Calculated properties

Compound, Space group, Theory, Remark, Surface energy σ [J/m²]
monoclinic Ag3SnTe3 (011) surface, "P21/c, no. 14", r²SCAN+rVV10, perhaps lowered by a distortion, 0.29